Simulation summary

compound  system  theory  result
alpha-aluminum oxide  aluminum-site zinc neighboring an oxygen vacancy (ZnAl–VO)  PBE0  trap level E$_{t}$ − E$_{v}$ (+/2+) 0.60 eV; trap level E$_{t}$ − E$_{v}$ (0/+) 4.18 eV; trap level E$_{t}$ − E$_{v}$ (-/0) 4.35 eV
tri-α-PbO2-type zinc tantalate  oxygen-site nitrogen (NO), crystallographic site 8d, x/a = 0.24, y/b = 0.21, z/c = 0.07  r²SCAN with HSE06 band edges  unpaired-electron count n$_{unp}$ at a net charge of +1 2; unpaired-electron count n$_{unp}$ at a net charge of 0 1; unpaired-electron count n$_{unp}$ at a net charge of -1 0.00